Calculations on orthorhombic Cu₂ZnGa₂S₅ [#20] (NSP calculation) with DFT (r2SCAN) yield a ΔH_f of -0.76 eV/atom.